{"formula": "orthorhombic Ag1 Al1 Ca6", "sg": "#31", "xc": "PBE", "density ρ [g/cm3]": 2.24, "decomposition energy ΔEd (compound minus competing phases) [meV/atom]": 32, "cohesive energy Ec [eV per atom]": 2.32, "density of states at the Fermi energy [per eV per atom]": 1.01}
{"formula": "Ti2MoB4", "sg": "Pmm2", "xc": "r²SCAN", "density ρ [g/cm3]": 5.86, "decomposition energy ΔEd (compound minus competing phases) [meV/atom]": 10, "cohesive energy Ec [eV per atom]": 6.64, "density of states at the Fermi energy [per eV per atom]": 0.14}